Simulation summary

Crystal, Symmetry, System, expt., Theory, Remark, Formation energy [eV/atom]
tetragonal Al3Pd4La2Ge, P-4m2, -, -, DFT (r2SCAN), -, -0.88
rhombohedral Rh3Y4, R-3m, -, -, DFT (r2SCAN), -, -0.78
monoclinic SnCr2Na2S6, C2/m, -, -, DFT (r2SCAN), -, -1.08
monoclinic Au2Ag5Te4, C2/m, -, -, r2SCAN+rVV10, -, 0.00
monoclinic BaMnPO4F2, P2_1/c, -, -, r2SCAN+U, -, -2.99
tetragonal Mn2LaSi2, I4/mmm, -, -, DFT (PBEsol), -, -0.53
Zn4PF5, P21, -, -, r2SCAN+rVV10, -, -1.98
DyAgPb, P63mc, -, -, DFT (r2SCAN), -, -0.52
orthorhombic MoV2Mn, Immm, -, -, PET-OMat-S (machine-learned potential), -, -0.12
trigonal MoWSTe3, P3m1, -, -, hybrid DFT (HSE06), doubtful: it includes the strain energy of another functional's geometry, -0.33
orthorhombic MnMg2CaSe4, Fmmm, -, -, MACE-MPA-0 (machine-learned potential), -, -1.19
Ta2Co3Ru3, Fmmm, -, -, DFT (PBEsol), -, -0.20
BaSr6Mg2, C2/m, -, -, DFT (r2SCAN), -, 0.00
monoclinic AlInBSb3, Cm, -, -, DFT (PBEsol), -, 0.18
YZr3Al8, R3m, -, -, r2SCAN+SOC, -, -0.59
rhombohedral Sn2Rh7La3, R-3m, -, -, DFT (r2SCAN), -, -0.66
rhombohedral Ag8SrSe6, R-3, -, -, DFT (r2SCAN), -, -0.36
orthorhombic CdPb3SeTe3, Amm2, -, -, DFT (r2SCAN), -, -0.52
monoclinic Cu3O6S, P2_1, -, -, DFT (r2SCAN), -, -0.96
monoclinic TcCs2Br4Cl2, C2/m, -, -, r2SCAN+rVV10, -, -1.48
orthorhombic SnCu2Ca2, Cmmm, -, -, hybrid DFT (HSE06), -, -0.32
orthorhombic GaZnAuLi3As3, C222_1, -, -, DFT (r2SCAN), -, -0.55
trigonal ZnMg2P2, P3m1, -, -, WC, doubtful: it includes the strain energy of another functional's geometry, -0.54
tetragonal HgCu2Sr2O2Se2, I4/mmm, -, -, MACE-MPA-0 (machine-learned potential), -, -1.17
BaCuZn2, R-3m, -, -, DFT (LDA), -, -0.14
hexagonal V2CIn, P6_3/mmc, -, -, DFT (PBEsol), -, -0.44
monoclinic C4H4Cl6Ga2N2, P2_1/c, -, -, r2SCAN+rVV10, -, -0.66
C15 ZrZn2, Fd-3m, no spin, ZrZn2 (Fd-3m): formation enthalpy -148 kJ/mol (298 K), DFT (r2SCAN), -, -0.33
rhombohedral BiSbSeTe2, R-3m, "two-dimensional crystal, 1 layer", -, rVV10, -, -0.15
hexagonal Ga3Zr5C, P6_3/mcm, -, -, DFT (r2SCAN), -, -0.73
orthorhombic YAsSe, Pnma, -, -, DFT (r2SCAN), -, -1.66
monoclinic BiAs2PS6, Pm, -, -, PET-MAD-S 1.6+D3(BJ) (machine-learned potential), -, -0.24